Simulation summary

According to r2SCAN+rVV10, α-GeSe in Pnma has a mass density of 5.32 g/cm³, an energy above the convex hull of competing phases of 29 meV/atom and a cohesive energy of 3.59 eV atom⁻¹. Measurements on it find a density of 5.6 g/cm³ and a cohesive energy of 642 kJ/mol (heats of formation).
At the r2SCAN level, orthorhombic Ti$_{3}$MnB$_{4}$ in Pmmm, #47 shows a mass density of 5.16 g/cm³, an energy above the convex hull of competing phases of 17 meV/atom, a cohesive energy of 6.12 eV atom⁻¹ and an electronic density of states at the Fermi level N(E$_{F}$) of 0.25 per eV per atom.